Calculated properties

formula  symmetry  theory  remark  result
V2Re  P-3m1  DFT-r2SCAN  -  magnetic moment per formula unit 0.00 μB
La2 N3 W1  No. 71  DFT-r2SCAN  -  total spin moment per formula unit 0.00 μB
B1 Be1 Ca1  No. 194  DFT-r2SCAN  -  magnetic moment 0.00 μB per formula unit
Cu5 Pd1 V2  No. 21  optB86b-vdW  not the ground state  magnetic moment 3.44 μB/formula unit
Lu1 Mn2 Si2  No. 139  DFT-r2SCAN  other calculations of this phase find no net moment  net magnetic moment per formula unit 4.43 μB
Ce2ScB6C3  P6/mmm  DFT-r2SCAN  -  magnetic moment 0.00 μB/formula unit
Al2 S5 Te1  No. 156  r2SCAN+rVV10  -  net moment 0.00 μB/formula unit
rhombohedral La2MnNiO6  R-3  DFT-r2SCAN  -  net moment 5.0 μB per formula unit
Al1 In5 Mg4  No. 83  DFT-r2SCAN  -  total spin moment 0.00 μB per formula unit
Ga2 Hg5 Te8  No. 119  r2SCAN+rVV10  -  total spin moment per formula unit 0.00 μB
Fe1 Nb1 O2 Se2  No. 65  DFT-PBEsol  not the ground state  total spin moment 3.72 μB per formula unit
C1 Ga2 Ta2  No. 194  DFT-r2SCAN  -  net moment per formula unit 0.00 μB
Rb3 Te4 U1  No. 13  r2SCAN+rVV10  -  total spin moment 0.00 μB per formula unit
Ag1 Al4 Na3 O8  No. 81  DFT-r2SCAN  -  total magnetic moment 0.00 μB/formula unit
B2 Ir3 Mn2  No. 65  DFT-r2SCAN  -  total spin moment 0.00 μB per formula unit
Ru3 Te1 V2  No. 139  DFT-r2SCAN  -  magnetic moment 0.00 μB/formula unit
Li2CdFeCl6  P1  r2SCAN+U  -  total magnetic moment per formula unit 0.00 μB
calcium gadolinium oxoborate (Ca<sub>4</sub>GdO(BO<sub>3</sub>)<sub>3</sub>)  No. 8  r2SCAN+D3  in its own antiferromagnetic order  magnetic moment 0.00 μB per formula unit
Mg2Zn3Si4As9  C2  DFT-r2SCAN  -  net moment per formula unit 0.00 μB
Hf1 K2 Lu2 O6  No. 12  DFT-r2SCAN  -  net magnetic moment 0.00 μB per formula unit
Al8 Cu4 Gd1  No. 139  DFT-r2SCAN  -  total magnetic moment 0.00 μB per formula unit
SrAu2Al  P63/mmc  r2SCAN+rVV10  -  total spin moment 0.00 μB/formula unit
nickel phosphorus triselenide (NiPSe<sub>3</sub>)  No. 146  DFT-HSE06  -  net moment 0.00 μB/formula unit
Ti1 Y1  No. 57  DFT-r2SCAN  -  net magnetic moment 0.00 μB/formula unit